First-principles data

crystal  space group  case  theory  band gap of the bands used, in HSE06 with spin-orbit coupling [eV]
nitratine (NaNO3)  R-3c  -  r2SCAN's bands fitted to HSE06's (with spin-orbit coupling)  5.17
monoclinic Ca2BiScO6  P2_1/c, No. 14  -  r2SCAN's bands fitted to HSE06's (with spin-orbit coupling)  3.95
AgCuAl2Se4  I-42m  -  r2SCAN's bands fitted to HSE06's (with spin-orbit coupling)  1.70
HgCd3Sb3As2P3  P21  -  r2SCAN's bands fitted to HSE06's (with spin-orbit coupling)  1.30
monoclinic Ga2Te3  Cc, No. 9  temperature: 600, bands: hse06, carriers: holes, doping: 19  r2SCAN's bands fitted to HSE06's (with spin-orbit coupling)  1.15
tetragonal Ag2CdSnTe4  I-4, No. 82  temperature: 300, bands: hse06, carriers: holes, doping: 19  r2SCAN's bands fitted to HSE06's (with spin-orbit coupling)  0.54
MgCdZn2Te4  I-42m  -  r2SCAN's bands fitted to HSE06's (with spin-orbit coupling)  1.90
OsSbTe  P21/c  -  r2SCAN's bands fitted to HSE06's (with spin-orbit coupling)  1.37
Ag2SiTe3  Cc  temperature: 600, bands: hse06, carriers: holes, doping: 19  r2SCAN's bands fitted to HSE06's (with spin-orbit coupling)  0.83
monoclinic Hg3W4Mo2Se12  C2/m, No. 12  temperature: 600, bands: hse06, carriers: electrons, doping: 19  r2SCAN's bands fitted to HSE06's (with spin-orbit coupling)  0.88
tetragonal Hf4Zr6Rh9AuSn2Bi8  P-4, No. 81  temperature: 900, bands: hse06, carriers: electrons, doping: 19  r2SCAN's bands fitted to HSE06's (with spin-orbit coupling)  1.15